First-principles data

formula  space group  method  remark  result
Ruddlesden-Popper strontium orthostannate  No. 139  r2SCAN  has imaginary modes  largest imaginary phonon frequency -95 cm^-1; largest phonon frequency in the Brillouin zone 802 cm^-1; ωLO,max at Γ 774 cm^-1
BaSc4O7  No. 59  PBE0  -  threshold energy for strong absorption (10 per micrometer) 6.915 eV; spectral reflectance at 589 nm 8.910 %; 589 nm refractive index 1.851; imaginary part of the refractive index at 589 nm 0.000; 193 nm refractive index 2.328; imaginary part of the refractive index at 193 nm 0.000